Simulation summary

1. Pd₃CrLa₂As₄ (space group P4̄m2): r²SCAN dNN(Pd–As) 2.51 angstrom, dNN(Cr–As) 2.59 angstrom, dNN(La–As) 3.30 angstrom
2. C₁₅H₁₆AgN₃O₃S (space group P1̄): r2SCAN+rVV10 dNN(Ag–N) 2.23 angstrom
3. ordered BaTe₀.₂₅Se₀.₅S₀.₂₅ (space group Imma): r2SCAN+rVV10 dNN(Ba–Se) 3.27 angstrom, dNN(Ba–S) 3.29 angstrom, dNN(Ba–Te) 3.40 angstrom
4. SnMnMgS₄ (space group Imma): r²SCAN dNN(Mg–S) 2.42 angstrom, dNN(Sn–S) 2.52 angstrom, dNN(Mn–S) 2.56 angstrom
5. La₈P₃Se₄F (space group R3̄m): r2SCAN+rVV10 dNN(La–P) 2.92 angstrom, dNN(La–F) 2.96 angstrom, dNN(La–Se) 3.04 angstrom
6. Y₃N₂S (space group P6₃/mmc): r²SCAN dNN(Y–N) 2.39 angstrom, dNN(Y–S) 2.80 angstrom
7. Rh₃RuHf₄ (space group P4/mmm): r²SCAN dNN(Hf–Rh) 2.81 angstrom, dNN(Hf–Ru) 2.81 angstrom
8. HfMnRbF₇ (space group Cmcm): r2SCAN+U dNN(Hf–F) 2.02 angstrom, dNN(Mn–F) 2.14 angstrom, dNN(Rb–F) 2.91 angstrom
9. ZnMg₁₄Si (space group P6̄m2): r²SCAN smallest magnesium–magnesium separation d_min 3.05 angstrom, dNN(Mg–Si) 3.06 angstrom, dNN(Mg–Zn) 3.08 angstrom
10. Ni₂Sr₃P₃ (space group Cmcm): r²SCAN dNN(Ni–P) 2.30 angstrom, dNN(Sr–P) 2.95 angstrom
11. HfSrBaO₄ (space group I4mm): r²SCAN dNN(Hf–O) 2.07 angstrom, dNN(Ba–O) 2.51 angstrom, dNN(Sr–O) 2.54 angstrom
12. Tb₂GeNbN₅ (space group Cmc2₁): r²SCAN dNN(Ge–N) 1.84 angstrom, dNN(Nb–N) 1.97 angstrom, dNN(Tb–N) 2.39 angstrom